DFT results

Crystal & Symmetry & Case & Method & Result \\
\hline
monoclinic TiNb2MoAs4 & Pm & - & r2SCAN & D_calc 7.51 g/cm3; energy relative to the most stable decomposition products 49 meV per atom; E_coh 5.02 eV atom⁻¹; DOS at EF 0.35 per eV per atom \\
K2LiInBi2 & Ibam & at 300 K & r²SCAN+rVV10 & a-axis phonon thermal conductivity κph 1.4 W m-1 K-1; b-direction phonon thermal conductivity kph 0.96 W m-1 K-1; κph ∥ c 1.4 W m-1 K-1 \\